Computed values

When C2H2ClN3 (Pca21, orthorhombic) is calculated with r2SCAN+rVV10, the stiffness matrix element C11 is 27.7 GPa, the stiffness matrix element C12 is 6.9 GPa, the stiffness matrix element C13 is 9.7 GPa, the stiffness matrix element C22 is 19.3 GPa, the stiffness matrix element C23 is 6.0 GPa and the stiffness matrix element C33 is 79.9 GPa.
We ran r2SCAN on Lu6O3N2 (C2/m, monoclinic) (+1.5% biaxial strain in the (100) plane) and found that its cell volume per atom is 15 Å^3/atom.